Simulation summary

Formula & Symmetry & Theory & Distance to the next valence band of its spin [eV] \\
\hline
LaMnF₅ & #15 & r2SCAN+U & 0.47 \\
Ba₂LaMoO₆ & #12 & r2SCAN+U & 1.56 \\
NaCaMgFeSi4O12 & C2 & r2SCAN+U & 0.02 \\
BaCrTeO₆ & #5 & DFT-r2SCAN & 0.20 \\
KMnCl3 & P4/mbm & r2SCAN+U & 0.00 \\
La₃CeO₆ & #148 & r2SCAN+U & 0.20 \\
AgNiF₃ & #63 & r2SCAN+U & 0.00 \\
Sr₂MnTeO₆ & #87 & r2SCAN+U & 0.63 \\
AgMnAsS₃ & #95 & DFT-r2SCAN & 0.00 \\
Mn₃In₂Cl₈ & #12 & r2SCAN+U+rVV10 & 0.03 \\
Na4Ni(P2O7)F2 & Imma & r2SCAN+U & 0.15 \\
LiScUSe₄ & #74 & r2SCAN+rVV10 & 0.13 \\